Formula & Symmetry & Method & Result \\
\hline
KScSn2O6 & P4/mmm & PBEsol & unit cell volume 128.0 Å³; number of atoms in the cell 10; volume per atom 12.80 Å³ \\
monoclinic ordered Sn₀.₅Si₀.₅C & No. 8 & r2SCAN & unit cell volume (24 atoms) 321.0 Å³ \\
Fe2CoPt & P4/mmm & r2SCAN+rVV10 & unit cell volume (4 atoms) 50.20 Å³ \\
monoclinic TaSi₁₅B₈P₈ & No. 5 & r2SCAN & conventional cell volume 985.6 Å³; number of atoms in the cell 64 \\
orthorhombic Sr₃CaS₄ & No. 65 & r2SCAN & cell volume 423.5 Å³; number of formula units Z 2 \\
Ag4Br3Cl & Pm-3m & optB88-vdW & unit cell volume 194.1 Å³; number of atoms in the cell 8 \\
rhombohedral ZnHg₃Te₄ & No. 160 & Stillinger-Weber (force field) & cell volume V (hexagonal axes) 773.4 Å³; number of formula units Z 3 \\
austenitic Ni₂MnGa & - & vdW-DF2 & unit cell volume (Z = 4) 211.0 Å³; volume per atom 13.19 Å³ \\
Cd2(CN2)F2 & C2/m & r2SCAN & volume of the unit cell (14 atoms) 203.0 Å³ \\
trigonal GdY₃COCl₄ & No. 156 & r2SCAN & conventional cell volume 232.3 Å³; number of formula units Z 1 \\
cubic Cs (caesium) & No. 229 & r2SCAN, at 300 K with vibrations & unit cell volume (2 atoms) 262.1 Å³; volume per atom 131.0 Å³ \\
orthorhombic YFO & No. 62 & r2SCAN & unit cell volume 224.2 Å³; number of atoms in the cell 20 \\
TiWCSi & R3m & PBEsol & volume of the conventional unit cell (hexagonal axes, 12 atoms) 153.5 Å³ \\
rhombohedral In₇P₂As₃Sb₂ & No. 160 & r2SCAN & unit cell volume (hexagonal axes, 42 atoms) 1241 Å³ \\
rhombohedral Fe₂O₃ (diiron trioxide) & No. 167 & HSE06 & unit cell volume (hexagonal axes, 30 atoms) 260.5 Å³; volume per atom 8.683 Å³ \\
tetragonal SrCa₆Sn & No. 123 & SevenNet-0 (machine-learned potential) & unit cell volume (8 atoms) 306.1 Å³; volume per atom 38.26 Å³ \\
tetragonal La₅CS₄ & No. 87 & MACE-MPA-0 (machine-learned potential) & conventional cell volume (Z = 2) 493.2 Å³; volume per atom 24.66 Å³ \\
trigonal CaCd₂Sb₂ & No. 164 & PBE+D3 & unit cell volume 142.4 Å³; number of atoms in the cell 5; volume per atom 28.48 Å³ \\
hexagonal ZrN (zirconium(III) nitride) & No. 194 & PBEsol & unit cell volume (Z = 2) 49.14 Å³ \\
triclinic Zn₂Sn₂As₃Sb & No. 1 & r2SCAN & unit-cell volume 214.3 Å³; number of formula units Z 1; volume per atom 26.78 Å³ \\
hexagonal V₄GaC₂P & No. 187 & r2SCAN & volume of the conventional unit cell (Z = 1) 91.33 Å³ \\
delta-tungsten mononitride & - & r2SCAN+rVV10 & unit cell volume (2 atoms) 20.25 Å³ \\
cubic WP₂ (tungsten diphosphide) & No. 205 & PET-OMAD-S (machine-learned potential) & cell volume (12 atoms) 202.4 Å³ \\
tetragonal TiNbO₄ & No. 119 & CHGNet 0.3.0 (machine-learned potential) & unit cell volume (12 atoms) 151.6 Å³ \\